Computed values

formula; space group; functional; result
Al2Ga9Mg3; Immm; DFT-r2SCAN; "convex hull distance ΔE_hull 76 meV/atom; cohesive energy per atom 2.73 eV/atom; electronic density of states at the Fermi level N(E_F) 0.30 per eV per atom; unrenormalized Sommerfeld coefficient γ_0 10.1 mJ/(mol K²); mass density 4.92 g/cm³"
Sc6As2P3Se; C2/m; DFT-r2SCAN; "convex hull distance ΔE_hull 3 meV/atom; cohesive energy per atom 5.28 eV/atom; electronic density of states at the Fermi level N(E_F) 0.18 per eV per atom; unrenormalized Sommerfeld coefficient γ_0 5.0 mJ/(mol K²); mass density 4.18 g/cm³"
Pt2Ni8Ge; C2/m; DFT-r2SCAN; "convex hull distance ΔE_hull 39 meV/atom; cohesive energy per atom 4.88 eV/atom; electronic density of states at the Fermi level N(E_F) 1.00 per eV per atom; unrenormalized Sommerfeld coefficient γ_0 26.0 mJ/(mol K²); mass density 12.04 g/cm³; formation energy with SOC -0.110 eV/atom"
CuPd2Rh; P4/mmm; DFT-r2SCAN; "convex hull distance ΔE_hull 58 meV/atom; cohesive energy per atom 4.39 eV/atom; electronic density of states at the Fermi level N(E_F) 0.58 per eV per atom; unrenormalized Sommerfeld coefficient γ_0 5.52 mJ/(mol K²); mass density 11.33 g/cm³"
Nb2EuK2O7; I4/mmm; DFT-r2SCAN; "convex hull distance ΔE_hull 0.0 meV/atom; cohesive energy per atom 5.94 eV/atom; electronic density of states at the Fermi level N(E_F) 0.31 per eV per atom; unrenormalized Sommerfeld coefficient γ_0 8.9 mJ/(mol K²); mass density 5.10 g/cm³"
MnBi2SbO8; Cmmm; r2SCAN+U; "convex hull distance ΔE_hull 156 meV/atom; electronic density of states at the Fermi level N(E_F) 0.19 per eV per atom; unrenormalized Sommerfeld coefficient γ_0 5.4 mJ/(mol K²); mass density 7.63 g/cm³; formation energy with SOC -1.337 eV/atom"
Ir2MnTi; P4/mmm; DFT-r2SCAN; "convex hull distance ΔE_hull 0.0 meV/atom; cohesive energy per atom 6.32 eV/atom; electronic density of states at the Fermi level N(E_F) 0.31 per eV per atom; unrenormalized Sommerfeld coefficient γ_0 2.88 mJ/(mol K²); mass density 14.14 g/cm³; formation energy with SOC -0.771 eV/atom"
Al3CuPr; I4mm; DFT-r2SCAN; "convex hull distance ΔE_hull 0.0 meV/atom; electronic density of states at the Fermi level N(E_F) 0.25 per eV per atom; unrenormalized Sommerfeld coefficient γ_0 2.90 mJ/(mol K²); mass density 4.96 g/cm³"
Sn4Sc4La5; I4/m; DFT-r2SCAN; "convex hull distance ΔE_hull 36 meV/atom; cohesive energy per atom 4.44 eV/atom; electronic density of states at the Fermi level N(E_F) 0.60 per eV per atom; unrenormalized Sommerfeld coefficient γ_0 18.3 mJ/(mol K²); mass density 5.64 g/cm³; formation energy with SOC -0.686 eV/atom"
GaAu5Ag6; Immm; DFT-r2SCAN; "convex hull distance ΔE_hull 25 meV/atom; cohesive energy per atom 3.17 eV/atom; electronic density of states at the Fermi level N(E_F) 0.27 per eV per atom; unrenormalized Sommerfeld coefficient γ_0 7.7 mJ/(mol K²); mass density 13.65 g/cm³; formation energy with SOC -0.069 eV/atom"
Zr2Co5AlB2; P4/mbm; DFT-r2SCAN; "convex hull distance ΔE_hull 22 meV/atom; cohesive energy per atom 5.60 eV/atom; electronic density of states at the Fermi level N(E_F) 0.33 per eV per atom; unrenormalized Sommerfeld coefficient γ_0 7.7 mJ/(mol K²); mass density 7.60 g/cm³"
GaAuZr6; Pm-3; DFT-r2SCAN; "convex hull distance ΔE_hull 19 meV/atom; cohesive energy per atom 5.42 eV/atom; electronic density of states at the Fermi level N(E_F) 0.93 per eV per atom; unrenormalized Sommerfeld coefficient γ_0 17.52 mJ/(mol K²); mass density 8.15 g/cm³; formation energy with SOC -0.383 eV/atom"